First-principles data

PBE gives hexagonal iron monoarsenide [P63/mmc] (remark: other calculations of this phase find no net moment) a net moment m per formula unit of 0.88 μ_B.

r2SCAN+U gives rhombohedral Cu4ZnTa3O12 [R3] a net magnetic moment of 0.00 μB/formula unit.

r2SCAN+rVV10 gives ZnGaSbTe [R3m] a total magnetic moment of 0.00 μB/formula unit.

r2SCAN+U predicts that rhombohedral nickel titanium oxide [R3c] has a magnetic moment per formula unit of 0.00 μB.

r2SCAN+rVV10 gives rhombohedral Zr2B [R-3m] a total magnetic moment of 0.00 μB per formula unit.

r2SCAN predicts that triclinic Ga2C4H12Te2IBr [P1] has a total spin moment per formula unit of 0.00 μB.

r2SCAN gives hexagonal LaNi3Pt2 [P6/mmm] a total magnetic moment per formula unit of 1.89 μB.

r2SCAN gives monoclinic Ni3PtSi4 [P21/m] a net magnetic moment of 0.00 μB per formula unit.

r2SCAN predicts that cubic SrNiH3 [Pm-3m] has a magnetic moment of 0.00 μB per formula unit.

r2SCAN predicts that orthorhombic Y13Co4Ni2 [Immm] has a net magnetic moment of 1.74 μB per formula unit.

TM gives TiCo5Pt4 [P4/mmm] (remark: another spin order may be lower) a net magnetic moment of 9.43 μB per formula unit.

r2SCAN gives orthorhombic Ba4RuIr2O10 [Cmc21] a total spin moment per formula unit of 2.00 μB.